Calculated properties

[r2SCAN with HSE06 band edges] monoclinic C1 Ca5 O11 Si2 (space group #14), lanthanum on the calcium site, site 4e at 0.04 0.06 0.26: zero phonon line (hole capture at charge -1) = 4.67 eV, relaxation energy (hole capture at charge -1) = 1.94 eV, mean phonon energy (hole capture at charge -1) = 90 meV, lower bound on the Huang Rhys factor (hole capture at charge -1) = 21.5, classical barrier to nonradiative capture (hole capture at charge -1) = 0.96 eV, emission peak if radiative (hole capture at charge -1) = 2.73 eV
[r2SCAN with HSE06 band edges] alpha-CdP2, sulfur on the phosphorus site, site 4a at 0.01 0.73 0.15: zero phonon line (hole capture at charge 0) = 1.41 eV, relaxation energy (hole capture at charge 0) = 0.50 eV, mean phonon energy (hole capture at charge 0) = 22 meV, lower bound on the Huang Rhys factor (hole capture at charge 0) = 22.9, classical barrier to nonradiative capture (hole capture at charge 0) = 0.42 eV, emission peak if radiative (hole capture at charge 0) = 0.91 eV
[r2SCAN with HSE06 band edges] α-BaHf(PO4)2, aluminum on the hafnium site (remark: further charges may be stable): zero phonon line (electron capture at charge 0) = 4.97 eV, relaxation energy (electron capture at charge 0) = 1.57 eV, mean phonon energy (electron capture at charge 0) = 71 meV, classical barrier to nonradiative capture (electron capture at charge 0) = 1.85 eV, emission peak if radiative (electron capture at charge 0) = 3.40 eV, emission width at 300 K (electron capture at charge 0) = 0.84 eV
[DFT-HSE06] InAl3As4 (space group P-43m), interstitial Al (remark: further charges may be stable): zero phonon line (electron capture at charge +2) = 1.14 eV, relaxation energy (electron capture at charge +2) = 0.41 eV, emission peak if radiative (electron capture at charge +2) = 0.73 eV, emission width at 300 K (electron capture at charge +2) = 0.34 eV
[r2SCAN with HSE06 band edges] orthorhombic S3 Sn1 Sr1 (space group #62), native sulfur interstitial: zero phonon line (electron capture at charge +2) = 0.88 eV, classical barrier to nonradiative capture (electron capture at charge +2) = 0.00 eV
[DD-RSH-CAM] zinc-blende CdTe (space group #216), native cadmium interstitial (remark: further charges may be stable): zero phonon line (hole capture at charge +1) = 1.61 eV, relaxation energy (hole capture at charge +1) = 0.62 eV, emission peak if radiative (hole capture at charge +1) = 0.99 eV, emission width at 300 K (hole capture at charge +1) = 0.43 eV
[r2SCAN with HSE06 band edges] Ga3VO7 (space group R3m), O vacancy, site 9b at 0.2 0.8 0.77 (remark: further charges may be stable; The perfect crystal gains by a distortion that a defect or a carrier set off in another calculation, so it is probably unstable at 0 K, and these numbers are for the undistorted form): zero phonon line (hole capture at charge +1) = 3.36 eV, relaxation energy (hole capture at charge +1) = 1.42 eV, mean phonon energy (hole capture at charge +1) = 67 meV, classical barrier to nonradiative capture (hole capture at charge +1) = 0.66 eV, emission peak if radiative (hole capture at charge +1) = 1.94 eV, emission width at 300 K (hole capture at charge +1) = 0.78 eV
[r2SCAN with HSE06 band edges] orthorhombic N3 Ta1 Zn2 (space group #36), tantalum vacancy (remark: further charges may be stable): zero phonon line (hole capture at charge 0) = 2.31 eV, relaxation energy (hole capture at charge 0) = 0.80 eV, mean phonon energy (hole capture at charge 0) = 102 meV, classical barrier to nonradiative capture (hole capture at charge 0) = 0.72 eV, emission peak if radiative (hole capture at charge 0) = 1.51 eV, emission width at 300 K (hole capture at charge 0) = 0.68 eV
[r2SCAN+rVV10 with HSE06 band edges] alpha-V2O5 (space group #59), silicon on the vanadium site: zero phonon line (hole capture at charge -1) = 1.94 eV, classical barrier to nonradiative capture (hole capture at charge -1) = 0.23 eV
[r2SCAN with HSE06 band edges] triclinic ordered Hf0.25Zr0.75O2 (space group #1), nitrogen on the oxygen site, site 1a at 0.34 0.36 0.4 (remark: further charges may be stable): zero phonon line (electron capture at charge 0) = 3.36 eV
[r2SCAN with HSE06 band edges] Mg2PN3 (space group Cmc21), Li on Mg's site (remark: further charges may be stable): zero phonon line (electron capture at charge 0) = 4.39 eV, relaxation energy (electron capture at charge 0) = 0.84 eV, mean phonon energy (electron capture at charge 0) = 79 meV, lower bound on the Huang Rhys factor (electron capture at charge 0) = 10.6, classical barrier to nonradiative capture (electron capture at charge 0) = 3.75 eV, emission peak if radiative (electron capture at charge 0) = 3.55 eV
[r2SCAN with HSE06 band edges] Na3BP2 (space group P21/c), Be on B's site (remark: further charges may be stable): zero phonon line (electron capture at charge 0) = 1.88 eV, relaxation energy (electron capture at charge 0) = 0.37 eV, mean phonon energy (electron capture at charge 0) = 31 meV, lower bound on the Huang Rhys factor (electron capture at charge 0) = 12.2, classical barrier to nonradiative capture (electron capture at charge 0) = 1.52 eV, emission peak if radiative (electron capture at charge 0) = 1.51 eV
[r2SCAN with HSE06 band edges] M'-LuTaO4, lutetium antisite on the tantalum site (remark: further charges may be stable): zero phonon line (electron capture at charge -1) = 4.00 eV, relaxation energy (electron capture at charge -1) = 1.00 eV, mean phonon energy (electron capture at charge -1) = 49 meV, lower bound on the Huang Rhys factor (electron capture at charge -1) = 20.5, classical barrier to nonradiative capture (electron capture at charge -1) = 2.27 eV, emission peak if radiative (electron capture at charge -1) = 3.01 eV
[DFT-HSE06] wurtzite AlN, cobalt on the aluminum site: zero phonon line (electron capture at charge 0) = 3.57 eV, relaxation energy (electron capture at charge 0) = 0.65 eV, mean phonon energy (electron capture at charge 0) = 90 meV, lower bound on the Huang Rhys factor (electron capture at charge 0) = 7.2, classical barrier to nonradiative capture (electron capture at charge 0) = 3.27 eV, emission peak if radiative (electron capture at charge 0) = 2.92 eV
[r2SCAN with HSE06 band edges] orthorhombic Hf2 N2 S1 (space group #71), phosphorus on the sulfur site: zero phonon line (electron capture at charge 0) = 2.41 eV, relaxation energy (electron capture at charge 0) = 0.47 eV, mean phonon energy (electron capture at charge 0) = 39 meV, lower bound on the Huang Rhys factor (electron capture at charge 0) = 12.0, classical barrier to nonradiative capture (electron capture at charge 0) = 2.01 eV, emission peak if radiative (electron capture at charge 0) = 1.94 eV
[r2SCAN with HSE06 band edges] antiperovskite Mg3BiN, bismuth vacancy: zero phonon line (electron capture at charge +2) = 0.83 eV, relaxation energy (electron capture at charge +2) = 0.25 eV, mean phonon energy (electron capture at charge +2) = 42 meV, lower bound on the Huang Rhys factor (electron capture at charge +2) = 5.9, classical barrier to nonradiative capture (electron capture at charge +2) = 0.34 eV, emission peak if radiative (electron capture at charge +2) = 0.58 eV
[r2SCAN with HSE06 band edges] hexagonal Bi2 O9 Si3 (space group #176), native bismuth interstitial (remark: further charges may be stable): zero phonon line (hole capture at charge +2) = 2.61 eV, relaxation energy (hole capture at charge +2) = 1.33 eV, emission peak if radiative (hole capture at charge +2) = 1.28 eV, emission width at 300 K (hole capture at charge +2) = 0.73 eV
[r2SCAN with HSE06 band edges] SrSi7P10 (space group P1), Sr vacancy (remark: further charges may be stable): zero phonon line (hole capture at charge -2) = 0.75 eV, relaxation energy (hole capture at charge -2) = 0.19 eV, mean phonon energy (hole capture at charge -2) = 40 meV, lower bound on the Huang Rhys factor (hole capture at charge -2) = 4.6, classical barrier to nonradiative capture (hole capture at charge -2) = 0.42 eV, emission peak if radiative (hole capture at charge -2) = 0.56 eV
[r2SCAN with HSE06 band edges] SrCaO2 (space group I41/amd), N on O's site: zero phonon line (hole capture at charge -1) = 2.62 eV, mean phonon energy (hole capture at charge -1) = 48 meV
[r2SCAN with HSE06 band edges] hexagonal B1 Ba1 F1 O3 Zn1 (space group #174), fluorine vacancy: zero phonon line (hole capture at charge -1) = 3.59 eV, relaxation energy (hole capture at charge -1) = 1.53 eV, mean phonon energy (hole capture at charge -1) = 49 meV, classical barrier to nonradiative capture (hole capture at charge -1) = 0.69 eV, emission peak if radiative (hole capture at charge -1) = 2.06 eV, emission width at 300 K (hole capture at charge -1) = 0.75 eV
[r2SCAN with HSE06 band edges] InGaN2 (space group I-42d), Ga vacancy: zero phonon line (electron capture at charge +2) = 0.87 eV, relaxation energy (electron capture at charge +2) = 0.98 eV
[r2SCAN with HSE06 band edges] CuMg2InS4 (space group I-42m), N on S's site (remark: further charges may be stable): zero phonon line (electron capture at charge 0) = 1.39 eV, relaxation energy (electron capture at charge 0) = 0.28 eV, mean phonon energy (electron capture at charge 0) = 45 meV, lower bound on the Huang Rhys factor (electron capture at charge 0) = 6.3, classical barrier to nonradiative capture (electron capture at charge 0) = 1.11 eV, emission peak if radiative (electron capture at charge 0) = 1.11 eV
[r2SCAN with HSE06 band edges] zinc-blende GaAs (space group #216), antimony on the gallium site: zero phonon line (electron capture at charge +2) = 0.73 eV, relaxation energy (electron capture at charge +2) = 0.22 eV, mean phonon energy (electron capture at charge +2) = 24 meV, lower bound on the Huang Rhys factor (electron capture at charge +2) = 9.3, classical barrier to nonradiative capture (electron capture at charge +2) = 0.30 eV, emission peak if radiative (electron capture at charge +2) = 0.51 eV
[r2SCAN with HSE06 band edges] Ca3AsN (space group Pnma), Eu on Ca's site, site 4c at 0.01 0.25 0.04: zero phonon line (electron capture at charge +1) = 0.88 eV, relaxation energy (electron capture at charge +1) = 0.43 eV, mean phonon energy (electron capture at charge +1) = 45 meV, lower bound on the Huang Rhys factor (electron capture at charge +1) = 9.6, classical barrier to nonradiative capture (electron capture at charge +1) = 0.12 eV, emission peak if radiative (electron capture at charge +1) = 0.45 eV